ordered Si0.5Sn0.5 (P3m1), (10-10) in-plane biaxial strain of -1.2% / DFT-PBEsol / lattice constant c: 10.41 Å / density: 4.608 g/cm³ / mean distance to the nearest neighbour: 2.539 Å / shortest distance from Si to its first shell of neighbours: 2.491 Å / longest distance from Si to its first shell of neighbours: 2.591 Å / strain normal to the (10-10) plane: 1.101 %
Co1 Cu6 Nb2 Ti1 (P4mm) / DFT-r2SCAN (remark: doubtful) / lattice constant c: 15.29 Å
C6 Ti1 W3 Zr2 (P4mm), (100) in-plane biaxial strain of -1% / DFT-r2SCAN / lattice constant c: 13.23 Å / density: 10.72 g/cm³ / mean distance to the nearest neighbour: 2.171 Å / shortest distance from Zr to its first shell of neighbours: 2.236 Å / longest distance from Zr to its first shell of neighbours: 2.263 Å / strain normal to the (100) plane: 0.782 %
Ba1 O8 Pd4 (R-3m) / DFT-r2SCAN (remark: doubtful) / lattice constant c: 18.74 Å
ordered Zr2Ge0.5Si0.5 (I422), (100) in-plane biaxial strain of -1.5% / DFT-r2SCAN / lattice constant c: 5.273 Å / density: 6.674 g/cm³ / mean distance to the nearest neighbour: 2.758 Å / shortest distance from Si to its first shell of neighbours: 2.637 Å / longest distance from Si to its first shell of neighbours: 2.837 Å / strain normal to the (100) plane: 0.916 %
chalcopyrite CdSiP2, (100) in-plane biaxial strain of +1% / DFT-r2SCAN / lattice constant c: 10.59 Å / density: 3.917 g/cm³ / mean distance to the nearest neighbour: 2.340 Å / shortest distance from Cd to its first shell of neighbours: 2.572 Å / longest distance from Cd to its first shell of neighbours: 2.575 Å / strain normal to the (100) plane: -0.987 % [expt.: unstrained CdSiP2 (chalcopyrite, I-42d): density 4 g/cm³; unstrained CdSiP2 (tetragonal, I-42d): a = 5.678, c = 10.423 Å]
Mo1 Pd7 (I4/mmm), (100) in-plane biaxial strain of -2.25% / DFT-r2SCAN / lattice constant c: 15.16 Å / density: 11.94 g/cm³ / mean distance to the nearest neighbour: 2.670 Å / shortest distance from Pd to its first shell of neighbours: 2.648 Å / longest distance from Pd to its first shell of neighbours: 2.815 Å / strain normal to the (100) plane: 2.715 %
rutile-type TaO2, uniaxial [100] strain of +1.5% / DFT-r2SCAN / lattice constant c: 2.847 Å / density: 9.996 g/cm³ / mean distance to the nearest neighbour: 2.006 Å / shortest distance from O to its first shell of neighbours: 2.006 Å / longest distance from O to its first shell of neighbours: 2.083 Å / mean transverse strain: -0.617 % [expt.: unstrained TaO2 (tetragonal, P42/mnm): a = 4.709, c = 3.065 Å, density 10 g/cm³ (298 K)]
Bi2 O2 Te1 (I4/mmm), substitutional Ge on the Te site, on 1 of 5 sublattice sites / DFT-HSE06 / lattice constant c: 13.24 Å / mean distance from the doped site to its 22 nearest neighbours: 3.807 Å / change in volume per atom: 4.833 %